## Cu2ZnIn2S5 (space group Cm)
r2SCAN results
mean distance from S to its 4 nearest neighbours: 2.389 Å